Calculated properties

| compound | space group | system | method | remark | result |
|---|---|---|---|---|---|
| HfSiO4 | I41/amd | P on Si's site | r2SCAN | some electrons of P_Si(-3) may be the host's own; some electrons of P_Si(-5) may be the host's own; P_Si(-5) may not be converged | trap level Et − Ev (5-/3-) 5.98 eV |
| hexagonal Hf₅Ti | P-62m | - | r2SCAN | - | mean atomic volume 21.5 A^3/atom |
| tetragonal Ca₂CoCuN | P4/mmm | - | r2SCAN | - | principal component of the electric field gradient at the nitrogen site -2.57 ×10²¹ V/m²; EFG asymmetry parameter η at the N site 0.00; magnitude of e²qQ/h at the N site 1.27 MHz; highest-frequency N NQR line 0.952 MHz |
| Zr(HPO3)2 | P-3 | - | r2SCAN+rVV10 | - | single-crystal elastic constant C11 115 GPa; single-crystal elastic constant C12 -12.5 GPa; single-crystal elastic constant C13 21.1 GPa; single-crystal elastic constant C33 22.3 GPa; single-crystal elastic constant C44 18.7 GPa; single-crystal elastic constant C14 13.1 GPa |
| cubic Rb₂TlAlF₆ | Fm-3m | - | r2SCAN | - | principal component of the electric field gradient at the rubidium site 0.00 ×10²¹ V/m²; principal component of the electric field gradient at the thallium site 0.00 ×10²¹ V/m²; principal component of the electric field gradient at the aluminum site 0.00 ×10²¹ V/m²; principal component of the electric field gradient at the fluorine site 6.00 ×10²¹ V/m²; EFG asymmetry parameter η at the F site 0.00 |
| trigonal La₃In₂Al | P-3m1 | - | r2SCAN+SOC | - | mean atomic volume 30.0 A^3/atom |
| tetragonal LaY₂MgCo | P4/mmm | - | r2SCAN | - | ρλ figure of merit along the worst transport axis 15.6 ×10⁻¹⁶ Ω m²; spin polarization of the current 8 % |
| orthorhombic CsCuSe | Cmcm | [100] axis strained uniaxially by -1.2% | r2SCAN | - | elastic strain energy 0.285 meV/atom; axial stress under uniaxial loading (tensile positive) -0.206 GPa |
| Mg2Au5Ga | Pbam | - | r2SCAN | - | ρλ figure of merit along the worst transport axis 12.3 ×10⁻¹⁶ Ω m² |
| tetragonal Mg₁₅Hf₁₆ZrN₃₂ | P-4m2 | - | r2SCAN | - | net magnetic moment μ 0.00 μB/atom |
| trigonal Y₂SnI₂ | P-3m1 | - | r2SCAN+rVV10 | - | heat of formation -1.32 eV atom⁻¹ |
| tetragonal RbBa₄Sb₃O | I4/mcm | electrons as charge carriers | r2SCAN+SOC | The undoped crystal's own electrons and holes change the coefficient by 10 μV/K or more up to 10¹⁸ per cm³ at 900 K, and the second set's often at heavier doping and lower temperature too. Those values hang on the gap, and on giving electrons and holes the same relaxation time. r2SCAN usually makes a gap too narrow. HSE06 gives these bands a gap of 1.51 eV | thermopower at 600 K for a doping level of 1e+18 cm⁻³ -742 μV/K; thermopower at 600 K for a doping level of 1e+19 cm⁻³ -544 μV/K; thermopower at 600 K for a doping level of 1e+20 cm⁻³ -345 μV/K; thermopower at 600 K for a doping level of 1e+21 cm⁻³ -137 μV/K |
| Co5Ir | C2/m | (310) surface, ending in Co5Ir over Co5Ir | r2SCAN | - | outward shift δz of outer Ir atoms with respect to mid-slab -0.10 Å |
| P-3m1 CaZn2P2(0001) on I41/amd ZrSiO4(100) | - | - | r2SCAN+rVV10 | - | interface separation energy 0.61 J m-2; minimum interfacial distance 2.04 Å; interface dipole potential 0.10 eV |
| tetragonal Y₂IrPd | P4/mmm | - | r2SCAN | - | D(EF) with spin-orbit interaction 0.43 per eV per atom |
| HfTiMn | Imma | - | r2SCAN | - | position of the reflectivity dip 740 nm; reflectance at the dip minimum 53 % |
| RaSbO2Br | Cmcm | (130) surface | r2SCAN+rVV10 | - | VBM depth below vacuum 4.90 eV |
| NbC (110) with an Au (111) overlayer | - | - | r2SCAN+rVV10 | - | work of interfacial separation per unit area 2.98 J m-2; adhesion energy Wad (capped at twice the metal's surface energy) 2.45 J m-2; contact angle θ 0 deg; interfacial separation 2.21 Å |
| orthorhombic TaMoPd₂ | Cmmm | - | PET-OMAD-S (machine-learned potential) | without LO-TO splitting | maximum zone-center phonon frequency (no LO-TO splitting) 212 1/cm |
| orthorhombic LiCaSb | Pnma | temperature: 300 | HSE06 | - | component of the lattice thermal conductivity tensor along c at 300 K (DFT-HSE06, BTE) 2.77 W/mK |
| orthorhombic SeO₂ | P2₁2₁2₁ | at 2 GPa | rev-vdW-DF2 | doubtful | reciprocal of the direction-averaged inverse hole effective mass 3.008 m_e |
| monoclinic K₃FeO₃ | C2/m | - | r2SCAN+U and HSE06 | - | frequency of the strongest IR mode 595 1/cm; intensity of the strongest IR band 627 km/mol; infrared intensity sum 2636 km/mol; largest ωLO among the polar modes 672 1/cm |
| monoclinic AuAsO₄ | C2/c | calculated at 600 K | r2SCAN | - | cubic anharmonicity of the forces at classical thermal amplitudes as a percentage of the harmonic term 21; four-phonon percentage of the total scattering rate of heat-carrying phonons 37; Wigner coherence term as a percentage of total κL 11 |
| monoclinic HfPN₃ | C2/c | - | r2SCAN | - | Hf root mean square displacement (1D RMSD) at 0 K 0.028 Å; P root mean square displacement (1D RMSD) at 0 K 0.036 Å; N root mean square displacement (1D RMSD) at 0 K 0.050 Å |
| InSe (0001) [R3m] on top of Tl₂O (0001) [R-3m] | - | - | r2SCAN+rVV10 | - | interface separation energy 0.26 J m-2; minimum interfacial distance 3.67 Å; interface dipole potential 0.09 eV |
| tetragonal Sr₂Cu₃O₄I₂ | I4/mmm | - | r2SCAN+U | - | average partial charge on strontium by Bader partitioning 1.58 e; average partial charge on copper by Bader partitioning 1.12 e; average partial charge on oxygen by Bader partitioning -1.25 e; average partial charge on iodine by Bader partitioning -0.76 e |
| Cr2As | P-62m | - | r2SCAN | - | density of electronic states at εF 0.39 per eV per atom |
| orthorhombic Mn₃Fe₂Ge₂Si | Cmcm | Hᵢ center | r2SCAN | - | binding energy for single-H insertion -0.11 eV; ΔV_rel(H_i) -2.3 Å^3; change in the cell's net magnetic moment due to a single hydrogen interstitial -1.2 Bohr magnetons; net moment loss −ΔM on addition of one H atom 1.20 Bohr magnetons |
| triclinic ordered Hf₀.₈₇₅Zr₀.₁₂₅O₂ | P1 | Zrᵢ center, in the growth limit that most favours this defect | r2SCAN with HSE06 band edges | further charges may be stable | defect formation energy at the valence band maximum (q = +3) -5.60 eV; defect formation energy at the valence band maximum (q = +2) -1.84 eV; defect formation energy at the valence band maximum (q = +1) 1.86 eV; defect formation energy at the valence band maximum (q = 0) 5.98 eV |
| monoclinic Rb₂Y₂NpSe₆ | C2/m | - | r2SCAN+rVV10 | - | shear modulus of elasticity 19.2 GPa; Young's modulus 48.2 GPa; Poisson's ratio 0.25; density ρ 4.90 g cm⁻³; bulk modulus 31.5 GPa; universal anisotropic index 0.85 |
| monoclinic K₂Os₃NbO₁₂ | C2 | - | r2SCAN | - | occupation n_3p per K atom 6.0; DOS-weighted average of E − E_VBM over occupied K 3p states -13.47 eV; occupation n_5d per Os atom 5.1; DOS-weighted average of E − E_VBM over occupied Os 5d states -5.20 eV; occupation n_4d per Nb atom 2.5; DOS-weighted average of E − E_VBM over occupied Nb 4d states -4.99 eV |
| Y2Ni2Ga7Ge | I4mm | - | r2SCAN | - | average partial charge on yttrium by Bader partitioning 1.61 e; average partial charge on nickel by Bader partitioning -0.72 e; average partial charge on gallium by Bader partitioning -0.13 e; average partial charge on germanium by Bader partitioning -0.89 e |